Simulation summary

crystal, symmetry, functional, result
Sc2CuAg, P4/mmm, r2SCAN meta-GGA, scandium electric field gradient (Vzz) 0.10 ×10²¹ V/m²; EFG asymmetry parameter η at the Sc site 0.00; magnitude of the Sc quadrupole coupling constant 0.514 MHz; highest-frequency Sc NQR line 0.110 MHz; copper electric field gradient (Vzz) 0.75 ×10²¹ V/m²; EFG asymmetry parameter η at the Cu site 0.00
Au2RhTi, P4/nmm, r2SCAN meta-GGA, titanium electric field gradient (Vzz) 0.74 ×10²¹ V/m²; EFG asymmetry parameter η at the Ti site 0.00; magnitude of the Ti quadrupole coupling constant 4.41 MHz; highest-frequency Ti NQR line 0.945 MHz; EFG asymmetry parameter η at the Rh site 0.00
Sc2GeS4, Pnma, r2SCAN meta-GGA, germanium electric field gradient (Vzz) -14.2 ×10²¹ V/m²; EFG asymmetry parameter η at the Ge site 0.06; magnitude of the Ge quadrupole coupling constant 67.2 MHz; highest-frequency Ge NQR line 11.2 MHz
Au6Cu5V, Immm, r2SCAN meta-GGA, vanadium electric field gradient (Vzz) 0.93 ×10²¹ V/m²; magnitude of the V quadrupole coupling constant 1.17 MHz; highest-frequency V NQR line 0.243 MHz
Rh4ScSr2Sb3, P-4m2, r2SCAN meta-GGA, strontium electric field gradient (Vzz) 2.45 ×10²¹ V/m²; EFG asymmetry parameter η at the Sr site 0.09; magnitude of the Sr quadrupole coupling constant 18.0 MHz; highest-frequency Sr NQR line 3.01 MHz; scandium electric field gradient (Vzz) 2.91 ×10²¹ V/m²; EFG asymmetry parameter η at the Sc site 0.00
antiperovskite Mn4N, -, r2SCAN meta-GGA, nitrogen electric field gradient (Vzz) 0.00 ×10²¹ V/m²
InCrTaO6, P42nm, r²SCAN+U, indium electric field gradient (Vzz) 6.47 ×10²¹ V/m²; EFG asymmetry parameter η at the In site 0.81; magnitude of the In quadrupole coupling constant 121 MHz; highest-frequency In NQR line 19.0 MHz; chromium electric field gradient (Vzz) -8.00 ×10²¹ V/m²; EFG asymmetry parameter η at the Cr site 0.55
ordered Hf0.375Zr0.625N, R-3m, r2SCAN meta-GGA, hafnium electric field gradient (Vzz) 1.65 ×10²¹ V/m²; EFG asymmetry parameter η at the Hf site 0.94; magnitude of the Hf quadrupole coupling constant 134 MHz; highest-frequency Hf NQR line 26.0 MHz
PtNaF5, C2/c, r2SCAN meta-GGA, sodium electric field gradient (Vzz) -0.77 ×10²¹ V/m²; EFG asymmetry parameter η at the Na site 0.28; magnitude of the Na quadrupole coupling constant 1.94 MHz; highest-frequency Na NQR line 0.982 MHz
Zn5GaAl6, P2/m, r2SCAN meta-GGA, gallium electric field gradient (Vzz) -1.82 ×10²¹ V/m²; EFG asymmetry parameter η at the Ga site 0.06; magnitude of the Ga quadrupole coupling constant 7.51 MHz; highest-frequency Ga NQR line 3.76 MHz
Zn6Y5Ba, Cmmm, r2SCAN meta-GGA, barium electric field gradient (Vzz) -0.67 ×10²¹ V/m²; EFG asymmetry parameter η at the Ba site 0.03; magnitude of the Ba quadrupole coupling constant 3.84 MHz; highest-frequency Ba NQR line 1.92 MHz
LaFeAs2, Pmma, r2SCAN meta-GGA, iron electric field gradient (Vzz) -2.35 ×10²¹ V/m²; EFG asymmetry parameter η at the Fe site 0.50
Rh4CrMg3, P4/mmm, r2SCAN meta-GGA, chromium electric field gradient (Vzz) -1.19 ×10²¹ V/m²; EFG asymmetry parameter η at the Cr site 0.40; magnitude of the Cr quadrupole coupling constant 4.32 MHz; highest-frequency Cr NQR line 2.22 MHz
SrLaMnSbO6, Pc, r²SCAN+U, strontium electric field gradient (Vzz) -5.09 ×10²¹ V/m²; EFG asymmetry parameter η at the Sr site 0.40; magnitude of the Sr quadrupole coupling constant 37.5 MHz; highest-frequency Sr NQR line 6.18 MHz; lanthanum electric field gradient (Vzz) -11.4 ×10²¹ V/m²; EFG asymmetry parameter η at the La site 0.31
Ti2MnIr2AuAl2, P-4m2, r2SCAN meta-GGA, titanium electric field gradient (Vzz) -0.51 ×10²¹ V/m²; EFG asymmetry parameter η at the Ti site 0.22; magnitude of the Ti quadrupole coupling constant 3.06 MHz; highest-frequency Ti NQR line 0.651 MHz; aluminum electric field gradient (Vzz) -0.64 ×10²¹ V/m²
Np4Na3O12, R-3, r²SCAN+U, sodium electric field gradient (Vzz) 1.92 ×10²¹ V/m²; EFG asymmetry parameter η at the Na site 0.40; magnitude of the Na quadrupole coupling constant 4.84 MHz; highest-frequency Na NQR line 2.48 MHz
La2PdAuZn4, Amm2, r2SCAN meta-GGA, palladium electric field gradient (Vzz) 16.1 ×10²¹ V/m²; EFG asymmetry parameter η at the Pd site 0.07; magnitude of the Pd quadrupole coupling constant 256 MHz; highest-frequency Pd NQR line 76.8 MHz
UPtAl, P-62m, r2SCAN meta-GGA, aluminum electric field gradient (Vzz) -1.16 ×10²¹ V/m²; magnitude of the Al quadrupole coupling constant 4.11 MHz; highest-frequency Al NQR line 1.23 MHz
C2H8NO2P, P2_1/c, r²SCAN+rVV10, phosphorus electric field gradient (Vzz) 1.46 ×10²¹ V/m²; EFG asymmetry parameter η at the P site 0.85; nitrogen electric field gradient (Vzz) 3.39 ×10²¹ V/m²; EFG asymmetry parameter η at the N site 0.14; magnitude of the N quadrupole coupling constant 1.67 MHz; highest-frequency N NQR line 1.31 MHz
Mn2HfB2, I4/mmm, r2SCAN meta-GGA, hafnium electric field gradient (Vzz) -14.0 ×10²¹ V/m²; EFG asymmetry parameter η at the Hf site 0.00; magnitude of the Hf quadrupole coupling constant 1143 MHz; highest-frequency Hf NQR line 245 MHz; manganese electric field gradient (Vzz) 4.01 ×10²¹ V/m²; EFG asymmetry parameter η at the Mn site 0.00
Zn4La2Ge3Si, P-4m2, r2SCAN meta-GGA, lanthanum electric field gradient (Vzz) 2.55 ×10²¹ V/m²; EFG asymmetry parameter η at the La site 0.23; magnitude of the La quadrupole coupling constant 12.7 MHz; highest-frequency La NQR line 2.71 MHz; silicon electric field gradient (Vzz) -4.37 ×10²¹ V/m²; EFG asymmetry parameter η at the Si site 0.00
RuPr6Br10, P-1, r²SCAN+rVV10, ruthenium electric field gradient (Vzz) -18.9 ×10²¹ V/m²; EFG asymmetry parameter η at the Ru site 0.16; magnitude of the Ru quadrupole coupling constant 210 MHz; highest-frequency Ru NQR line 62.6 MHz
AcMn2PaO8, I-4, r²SCAN+U, actinium electric field gradient (Vzz) -15.6 ×10²¹ V/m²; EFG asymmetry parameter η at the Ac site 0.00
Zr2RhAu, P4/mmm, r2SCAN meta-GGA, zirconium electric field gradient (Vzz) -0.76 ×10²¹ V/m²; EFG asymmetry parameter η at the Zr site 0.00; magnitude of the Zr quadrupole coupling constant 3.22 MHz; highest-frequency Zr NQR line 0.967 MHz; rhodium electric field gradient (Vzz) 1.64 ×10²¹ V/m²; EFG asymmetry parameter η at the Rh site 0.00
HfY2K2Te6, C2/m, r²SCAN+rVV10, potassium electric field gradient (Vzz) -0.90 ×10²¹ V/m²; EFG asymmetry parameter η at the K site 0.21; magnitude of the K quadrupole coupling constant 1.32 MHz; highest-frequency K NQR line 0.663 MHz; yttrium electric field gradient (Vzz) -0.63 ×10²¹ V/m²; EFG asymmetry parameter η at the Y site 0.66
TiZrTe3, Cmc2_1, r²SCAN+rVV10, zirconium electric field gradient (Vzz) -1.53 ×10²¹ V/m²; EFG asymmetry parameter η at the Zr site 0.64; magnitude of the Zr quadrupole coupling constant 6.52 MHz; highest-frequency Zr NQR line 1.83 MHz; titanium electric field gradient (Vzz) -2.99 ×10²¹ V/m²; EFG asymmetry parameter η at the Ti site 0.50
Ru5WTi4, P4/mmm, r2SCAN meta-GGA, tungsten electric field gradient (Vzz) 3.21 ×10²¹ V/m²; EFG asymmetry parameter η at the W site 0.00
Bi2AuTe, R-3m, r²SCAN+rVV10, bismuth electric field gradient (Vzz) 15.9 ×10²¹ V/m²; EFG asymmetry parameter η at the Bi site 0.00; magnitude of the Bi quadrupole coupling constant 162 MHz; highest-frequency Bi NQR line 27.0 MHz; tellurium electric field gradient (Vzz) 9.72 ×10²¹ V/m²; EFG asymmetry parameter η at the Te site 0.00
SrCsSbSe4, P2_1/m, r²SCAN+rVV10, cesium electric field gradient (Vzz) 4.86 ×10²¹ V/m²; EFG asymmetry parameter η at the Cs site 0.48; magnitude of the Cs quadrupole coupling constant 0.403 MHz; highest-frequency Cs NQR line 0.084 MHz; strontium electric field gradient (Vzz) 3.19 ×10²¹ V/m²; EFG asymmetry parameter η at the Sr site 0.92
InCuTiZr, P4mm, r2SCAN meta-GGA, indium electric field gradient (Vzz) -8.67 ×10²¹ V/m²; EFG asymmetry parameter η at the In site 0.00; magnitude of the In quadrupole coupling constant 162 MHz; highest-frequency In NQR line 27.0 MHz
C12H19CuN5O2S, P-1, r²SCAN+rVV10, copper electric field gradient (Vzz) -4.70 ×10²¹ V/m²; EFG asymmetry parameter η at the Cu site 0.25; magnitude of the Cu quadrupole coupling constant 25.0 MHz; highest-frequency Cu NQR line 12.6 MHz; sulfur electric field gradient (Vzz) 20.8 ×10²¹ V/m²; EFG asymmetry parameter η at the S site 0.41
CsCdPuTe3, Cmcm, r²SCAN+rVV10, cesium electric field gradient (Vzz) 2.46 ×10²¹ V/m²; EFG asymmetry parameter η at the Cs site 0.34; magnitude of the Cs quadrupole coupling constant 0.204 MHz; highest-frequency Cs NQR line 0.043 MHz; cadmium electric field gradient (Vzz) -5.58 ×10²¹ V/m²; EFG asymmetry parameter η at the Cd site 0.30